Simulation summary

formula & symmetry & method & unit cell volume [Å³] & number of atoms in the cell \\
\hline
AgIn$_2$AlF$_6$ & Fm$\bar{3}$m & DFT-LDA & 570.4 & 40 \\